CaPd2AgZn2 [No. 164] by SevenNet-l3i5 (machine-learned potential) → unit-cell volume (6 atoms) 110.0 Å³
Zr2Mn3Al [No. 194] by DFT-r2SCAN → volume of the conventional unit cell (Z = 2) 202.9 Å³
Rh5IrGa6 [Immm] by DFT-r2SCAN → unit cell volume (Z = 2) 326.2 Å³
tungsten sulfide selenide (WSeS) [No. 159] by optB86b-vdW → unit cell volume 842.9 Å³, number of atoms in the cell 42
Ca2TiO4 [I4/mmm] by DFT-r2SCAN → unit-cell volume 173.2 Å³, number of atoms in the cell 14
chalcopyrite beryllium silicon nitride [No. 122] by PET-OMAD-S (machine-learned potential) → unit-cell volume 133.4 Å³, number of atoms in the cell 16
dolomite-type MgSn(BO3)2 by DFT-r2SCAN → unit cell volume (hexagonal axes, Z = 3) 287.7 Å³
Pt16BiSb [No. 12] by DFT-PBEsol → unit cell volume (Z = 2) 567.4 Å³
Sc4SiGe3 [No. 8] by DFT-r2SCAN → volume of the conventional unit cell 301.6 Å³, number of atoms in the cell 16
Aurivillius-phase strontium bismuth niobium oxide [No. 36] by BLYP → unit-cell volume (Z = 4) 850.1 Å³
Ag2ZnSiO4 [No. 7] by DFT-r2SCAN → cell volume V (Z = 2) 208.2 Å³
Cu2InBS4 [No. 82] by PET-OMat-S (machine-learned potential) → unit cell volume (Z = 2) 284.4 Å³
MgZnGe2O6 [No. 146] by BLYP → unit cell volume (hexagonal axes) 321.6 Å³, number of formula units Z 3
HfSiCSn [R3m] by DFT-PBEsol → unit cell volume (hexagonal axes, Z = 3) 220.5 Å³, volume per atom 18.38 Å³
LiSrSb [No. 62] by DFT-r2SCAN → conventional cell volume 330.2 Å³, number of atoms in the cell 12, volume per atom 27.52 Å³
PdHf8Ge4Te8 [No. 156] by DFT-r2SCAN → volume of the conventional unit cell 550.8 Å³, number of formula units Z 1, volume per atom 26.23 Å³